compound & space group & functional & result \\
\hline
Ca-Pt-Zn compound CaPt$_2$Zn$_3$ & P6/mmm, No. 191 & r2SCAN & Pt–Zn nearest-neighbor distance 2.59 Å; Ca–Pt nearest-neighbor distance 3.11 Å \\
TaVIr$_2$Si$_2$ (tantalum vanadium iridium silicide) & Pm, No. 6 & r2SCAN & Ir–Si nearest-neighbor distance 2.46 Å; V–Ir nearest-neighbor distance 2.46 Å; Ta–Ir nearest-neighbor distance 2.53 Å \\
Hf-Mo-Ni compound HfMoNi$_6$ & P-6m2, No. 187 & r2SCAN & shortest Ni–Ni bond length 2.41 Å; Hf–Ni nearest-neighbor distance 2.55 Å; Mo–Ni nearest-neighbor distance 2.56 Å \\
NdKP$_4$O$_{12}$ & C2/c, No. 15 & r2SCAN & P–O nearest-neighbor distance 1.48 Å; Nd–O nearest-neighbor distance 2.43 Å; K–O nearest-neighbor distance 2.76 Å \\
Tl$_2$OsBr$_6$ (thallium osmium bromide) & I4/mmm, No. 139 & r²SCAN+rVV10 & Os–Br nearest-neighbor distance 2.45 Å; Tl–Br nearest-neighbor distance 3.56 Å \\
C$_9$H$_7$ClN$_2$ & P-1, No. 2 & r²SCAN+rVV10 & C–H nearest-neighbor distance 1.08 Å; C–N nearest-neighbor distance 1.29 Å; C–Cl nearest-neighbor distance 1.75 Å \\
Sr-In-Ga compound Sr$_2$InGa & P2$_1$/m, No. 11 & r2SCAN & In–Ga nearest-neighbor distance 2.90 Å; Sr–Ga nearest-neighbor distance 3.35 Å \\
Dy$_2$Ir$_3$Ge$_5$ (dysprosium iridium germanide) & Ibam, No. 72 & r2SCAN & Ir–Ge nearest-neighbor distance 2.37 Å; Dy–Ge nearest-neighbor distance 2.95 Å \\